First-principles data

Compound, Symmetry, Method, Result
Cd2SSe, "Pmn21, orthorhombic", MACE-MPA-0 (machine-learned potential), unit-cell volume 225.7 Å³; number of atoms in the cell 8
Ba2CuReO6, Imm2, DFT-r2SCAN, volume of the unit cell (Z = 2) 275.0 Å³
Zn3CdTe4, "Pm, monoclinic", DFT-PBEsol, volume of the conventional unit cell 235.1 Å³; number of atoms in the cell 8
SnAs, "R3m, rhombohedral", DFT (LDA), "unit-cell volume (hexagonal axes, 12 atoms) 324.1 Å³"
ZnHgPb2S4, "R3m, rhombohedral", DFT-PBEsol, cell volume (hexagonal axes) 656.2 Å³; number of atoms in the cell 24
TaPdF6, "Fm-3m, cubic", DFT-r2SCAN, unit cell volume 632.0 Å³; number of atoms in the cell 32
MoW3, "R-3m, rhombohedral", DFT-PBE, cell volume (hexagonal axes) 192.9 Å³; number of atoms in the cell 12; volume per atom 16.08 Å³
Au, -, DFT (LDA), unit cell volume (4 atoms) 66.59 Å³